DFT results

monoclinic HfO2 (P21/c), C on O's site next to Ca on Hf's site by r²SCAN -> lowest energy found relative to the nearest pair (charge -4, 3.84 Å apart) -0.93 eV, lowest energy found relative to the nearest pair (charge -4, 4.02 Å apart) -0.84 eV, lowest energy found relative to the nearest pair (charge -4, 4.24 Å apart) -0.85 eV, lowest energy found relative to the nearest pair (charge -4, 4.36 Å apart) -0.93 eV, lowest energy found relative to the nearest pair (charge -4, 4.45 Å apart) -0.84 eV, lowest energy found relative to the nearest pair (charge -4, 4.49 Å apart) -0.63 eV
m-zirconium oxide, defect pair of a Ti atom occupying a Zr lattice site and a Ca atom occupying a Zr lattice site (Ti<sub>Zr</sub>–Ca<sub>Zr</sub>) by r²SCAN -> lowest energy found relative to the nearest pair (charge -2, 4.56 Å apart) 0.25 eV
BN (boron nitride) (F-43m), defect pair of a Mg atom occupying a B lattice site and a C atom occupying a N lattice site (Mg<sub>B</sub>–C<sub>N</sub>) by r²SCAN -> lowest energy found relative to the nearest pair (charge -2, 2.99 Å apart) -1.81 eV